Calculated properties

Formula	Space group	Method	Remark	Result
C₁₂H₈AgN₃O₅	P-1	r2SCAN+rVV10 shifted to the HSE06 gap	-	refractive index at long wavelengths 2.31; electronic permittivity 5.34; birefringence at long wavelengths 1.408; birefringence at 589 nm 1.210; onset of direct absorption at 1 per μm 1.58 eV
LiN$_8$NdP$_4$	Pnma, no. 62	DFT-r2SCAN	-	hole mass (along b) 2.5 m_e; hole mass (along a) 4.1 m_e; hole mass (along c) 8.2 m_e
Sr2FeUO6	P21/c	r2SCAN+U	-	formation energy -3.0 eV/atom
In$_2$MgSrZn	I$\bar{4}$m2, no. 119	r2SCAN+D3(BJ)	-	density of states within about 0.2 eV of the Fermi level 0.426 states/eV per atom
glassy Ge$_{0.11}$As$_{0.11}$Se$_{0.78}$	-	r2SCAN+rVV10	a learned potential made the glass	mean Born charge (As) 1.64 e; mean Born charge (Ge) 2.39 e; mean Born charge (Se) -0.57 e
Zr2FeIr3Si4	P-4m2	DFT-r2SCAN	-	states at Fermi level with spin-orbit coupling 0.46 per eV per atom; cohesive energy with spin-orbit coupling 6.20 eV/atom
BrCl$_3$Cs$_2$Sn	I4mm, no. 107	DFT-PBEsol	-	bulk modulus 18 GPa
LaMn$_2$O$_6$Sr	Imm2, no. 44	r2SCAN+U	-	resistivity times mean free path along worst axis 33.3 ×10⁻¹⁶ Ω m²; spin polarisation of current 100 %